Simulation summary

At the DFT (LDA) level, CrSCl (space group Pmmn) (+1% biaxial strain in the (001) plane, other dimensions held) shows a maximum spin magnetic moment on a single atom of 2.724 μ_B, a MAE per atom (> 0 for easy axis) of -0.008 meV/atom, a magnetocrystalline anisotropy energy density (positive for an easy axis) of -0.062 MJ/m³ and a μ_orb of the most magnetic element of -0.031 μ_B.
According to PBEsol+SOC, HoY₂O₄I (space group P4/mmm) (on the lattice of HoBi2O4I) has a maximum spin magnetic moment on a single atom of 3.714 μ_B and a largest orbital moment magnitude on any atom of 3.193 μ_B.
According to PBEsol+SOC, Ni2CuAgC8N8 (space group Amm2) (remark: doubtful: the run may have ended in a false, metastable or unconverged electronic or spin state) has a maximum spin magnetic moment on a single atom of 0.490 μ_B.
According to HSEsol, RbFeMo₂O₈(101̄0) (space group P3̄) (4.9 Å film) (remark: not the ground state) has a maximum spin magnetic moment on a single atom of 2.619 μ_B.
According to DFT-PBEsol, Cs₄CrSe₄ (space group I4̄2m) has a maximum spin magnetic moment on a single atom of 1.987 μ_B, a MAE per atom (> 0 for easy axis) of 0.003 meV/atom, a magnetocrystalline anisotropy energy density (positive for an easy axis) of 0.013 MJ/m³ and a μ_orb of the most magnetic element of -0.031 μ_B.
According to DFT (r2SCAN), a Fe_Ni⁰ center in Sr₂FeNiO₆ (space group Fm3̄m) (40-atom cell) has a maximum spin magnetic moment on a single atom of 2.949 μ_B.
At the hybrid DFT (HSE06) level, RbRh₃O₆ (space group C2/m) (on the lattice of RbCo3O6) shows a maximum spin magnetic moment on a single atom of 0.639 μ_B.
According to DFT (LDA), Cs4RhO4 (space group I4/m) (remark: not the ground state) has a maximum spin magnetic moment on a single atom of 1.510 μ_B.
At the DFT (r2SCAN) level, HfVO₄ (space group C2/m) shows a maximum spin magnetic moment on a single atom of 0.796 μ_B.
According to DFT (r2SCAN), Ca₂RuCuO₆ (space group R3) (remark: doubtful) has a maximum spin magnetic moment on a single atom of 1.622 μ_B.
At the r²SCAN+rVV10 level, rosiaite-type MnSb₂O₆(112̄0) (7.8 Å film) shows a maximum spin magnetic moment on a single atom of 4.385 μ_B.
According to DFT (r2SCAN), a Vac_O⁰ center (3-fold site) in SrSiV₂O₈ (space group P3̄) (36-atom cell) (remark: doubtful: the result may have an error that comes from the set-up or the analysis) has a maximum spin magnetic moment on a single atom of 0.715 μ_B.